First-principles data

Task: estimate the PBE result for Ruddlesden-Popper HfSr2O4 ((100) in-plane biaxial strain of -0.8%).
Answer: E_strain 1.985 meV per atom and average of the two in-plane principal stresses (tension taken as positive) -2.385 GPa

Task: estimate the PET-MAD-S 1.6+D3(BJ) (machine-learned potential) result for hexagonal Li3P in P63/mmc (+2% equibiaxial strain in (11-20), other strain components zero).
Answer: E_strain 3.923 meV per atom and average of the two in-plane principal stresses (tension taken as positive) 2.115 GPa

Q: What does PET-OMat-S+D3(BJ) (machine-learned potential) give for Ga4Se3S in R3m ((0001) in-plane biaxial strain of -1.6%)?
A: The E_strain is 4.771 meV per atom and the average of the two in-plane principal stresses (tension taken as positive) is -2.106 GPa.

Q: What does PET-OMAD-S (machine-learned potential) give for CdTe ((001) in-plane biaxial strain of -2.4%)?
A: The E_strain is 4.993 meV per atom and the average of the two in-plane principal stresses (tension taken as positive) is -0.965 GPa.

Q: What does MACE-MPA-0 (machine-learned potential) give for Nb2NaKO6 in R3m (under +3.6% shear between [0001] and [1-100])?
A: The E_strain is 0.481 meV per atom and the shear stress σs is 0.523 GPa.

Task: estimate the rigid-ion Morse (force field) result for ZnO ((0001) in-plane biaxial strain of -1.5%).
Answer: E_strain 3.272 meV per atom and average of the two in-plane principal stresses (tension taken as positive) -3.078 GPa

Q: What does rigid-ion Morse (force field) give for ZnMgO2 in R-3m (+4.5% equibiaxial strain in (0001), other strain components zero)?
A: The E_strain is 44.61 meV per atom and the average of the two in-plane principal stresses (tension taken as positive) is 15.31 GPa.

Task: estimate the SevenNet-l3i5 (machine-learned potential) result for ScNbMo2Fe2 in Imm2 (+1% uniaxial strain along [010], other dimensions held).
Answer: E_strain 1.056 meV per atom and axial stress under uniaxial loading (tensile positive) 2.174 GPa

Q: What does LDA give for HfSiC2 in P-4m2 (-1% uniaxial deformation along [100])?
A: The E_strain is 1.117 meV per atom and the axial stress under uniaxial loading (tensile positive) is -2.858 GPa.

Task: estimate the SevenNet-l3i5 (machine-learned potential) result for ScBiAu2O4 in P-3m1 ((0001) in-plane biaxial strain of -0.75%).
Answer: E_strain 0.633 meV per atom and average of the two in-plane principal stresses (tension taken as positive) -0.839 GPa

Q: What does PBE give for Y2C2N4O in C2/c (+1% equibiaxial strain in (001), other strain components zero)?
A: The E_strain is 1.623 meV per atom and the average of the two in-plane principal stresses (tension taken as positive) is 2.397 GPa.

Q: What does PET-MAD-S 1.6 (machine-learned potential) give for delta-AuSn in P63/mmc (+1% uniaxial strain along [11-20])?
A: The E_strain is 0.405 meV per atom and the axial stress under uniaxial loading (tensile positive) is 0.575 GPa.

Task: estimate the WC result for cubic BaF2 (+1.2% uniaxial deformation along [001]).
Answer: E_strain 0.591 meV per atom and axial stress under uniaxial loading (tensile positive) 0.806 GPa

Task: estimate the PBE result for CdSiNSb in P3m1 (+1.5% uniaxial strain along [1-100]).
Answer: E_strain 1.410 meV per atom and axial stress under uniaxial loading (tensile positive) 1.463 GPa

Q: What does PET-MAD-S 1.6 (machine-learned potential) give for AlB2N2P in I-4m2 ((001) in-plane biaxial strain of +2.4%)?
A: The E_strain is 12.09 meV per atom and the average of the two in-plane principal stresses (tension taken as positive) is 8.356 GPa.

Task: estimate the Stillinger-Weber (force field) result for ZnSe (+2% uniaxial deformation along [001]).
Answer: E_strain 1.710 meV per atom and axial stress under uniaxial loading (tensile positive) 1.219 GPa

Q: What does vdW-DF-cx give for Sr2NH in R-3m (+1.2% uniaxial deformation along [11-20])?
A: The E_strain is 0.865 meV per atom and the axial stress under uniaxial loading (tensile positive) is 1.177 GPa.

Q: What does PET-OMAD-S (machine-learned potential) give for W ((001) in-plane biaxial strain of -1%)?
A: The E_strain is 4.358 meV per atom and the average of the two in-plane principal stresses (tension taken as positive) is -4.481 GPa.

Q: What does r2SCAN give for löllingite (FeAs2) (+1.5% uniaxial deformation along [100])?
A: The E_strain is 2.982 meV per atom and the axial stress under uniaxial loading (tensile positive) is 4.304 GPa.

Q: What does PET-OMAD-S (machine-learned potential) give for RhRu2 in Cmcm ((100) in-plane biaxial strain of -1%)?
A: The E_strain is 5.446 meV per atom and the average of the two in-plane principal stresses (tension taken as positive) is -6.667 GPa.

Q: What does SevenNet-l3i5+D3(BJ) (machine-learned potential) give for ZnSiN2 in R3m (+1.5% equibiaxial strain in (0001), other strain components zero)?
A: The E_strain is 6.788 meV per atom and the average of the two in-plane principal stresses (tension taken as positive) is 6.730 GPa.

Task: estimate the SevenNet-l3i5+D3(BJ) (machine-learned potential) result for YKS2 in R-3m ((0001) in-plane biaxial strain of +1.5%).
Answer: E_strain 3.207 meV per atom and average of the two in-plane principal stresses (tension taken as positive) 1.339 GPa

Q: What does PET-OMat-S (machine-learned potential) give for NaCl (-1.6% uniaxial deformation along [110])?
A: The E_strain is 0.651 meV per atom and the axial stress under uniaxial loading (tensile positive) is -0.569 GPa.

Task: estimate the SevenNet-0 (machine-learned potential) result for TaV2MoSe6 in R3 (+2.25% biaxial strain in the (0001) plane).
Answer: E_strain 4.083 meV per atom and average of the two in-plane principal stresses (tension taken as positive) 1.412 GPa